- hcp Tl: r2SCAN unit cell volume (2 atoms) 60.33 Å³
- Mg2SSe (R-3m): PBEsol unit cell volume (hexagonal axes, 12 atoms) 225.1 Å³
- ScYSi2O7 (C2, #5): PBE unit cell volume (Z = 2) 274.5 Å³
- barium nickel niobium oxide (Ba8NiNb7O28) (Cm, #8): HSEsol unit cell volume 1736 Å³, number of formula units Z 2
- LiAgB2C2 (P-3m1, #164): PBEsol unit cell volume 51.94 Å³, number of formula units Z 1
- neptunium telluride (NpTe2) (P4/nmm, #129): r2SCAN unit cell volume 182.9 Å³, number of atoms in the cell 6
- Mn-Ni compound Mn5Ni (P-62m, #189): MEAM (force field) unit cell volume 73.46 Å³, number of atoms in the cell 6, volume per atom 12.24 Å³
- Pb2ZnSSe2 (P-3m1, #164): LDA unit cell volume (Z = 1) 138.4 Å³
- AlHTe (C2/m, #12): r2SCAN+rVV10 unit cell volume (Z = 8) 514.1 Å³
- Zr2NbMn2 (Immm): PBEsol unit cell volume 167.5 Å³, number of atoms in the cell 10
- Li3AgF4 (Im-3m): PBE unit cell volume (16 atoms) 172.8 Å³
- La-Pd-Cu compound La2Pd2Cu (Immm, #71): PET-OMat-S (machine-learned potential) unit cell volume (10 atoms) 225.5 Å³
- magnesium iron oxide (Mg12FeO13) (R-3, #148): r2SCAN+U unit cell volume (hexagonal axes, Z = 3) 730.9 Å³, volume per atom 9.370 Å³
- Pt-Pd compound Pt7Pd (Fm-3m, #225): WC unit cell volume (Z = 4) 482.1 Å³, volume per atom 15.07 Å³
- Ti-Mo compound TiMo6 (Fmmm, #69): MACE-MPA-0 (machine-learned potential) unit cell volume (28 atoms) 441.4 Å³
- silver telluride (Ag2Te) (P212121, #19): r2SCAN+D3(BJ)-ATM unit cell volume (12 atoms) 274.2 Å³, volume per atom 22.85 Å³